- (10-1)-oriented BaAgScTe<sub>3</sub> surface (P2<sub>1</sub>/m), top layer Ba, then Te, from the bulk band edges: r²SCAN+rVV10 surface electron affinity (EA) 2.24 eV